compound  symmetry  method  result
Ca2PdAuN  P4/mmm  r²SCAN  imaginary part of the interband dielectric function at 3 eV 8.5; imaginary part of the interband dielectric function at 5 eV 4.0
Br6CsMnSe  P1  r²SCAN+U+rVV10  energy above the ground-state hull 111 meV atom⁻¹; density 4.10 g/cm³